Calculated properties

Q: What does PBE give for cubic intermetallic Ca2PdIn in Fm-3m?
A: The volume of the unit cell is 406.9 Å³ and the number of formula units Z is 4.